Compound, Space group, Method, Field gradient Vzz (O) [×10²¹ V/m²], Field gradient's asymmetry (O), Quadrupole coupling size (O) [MHz], Highest NQR line (O) [MHz]
K6Po2O, No. 164, r2SCAN+rVV10, 3.03, 0.00, 1.87, 0.562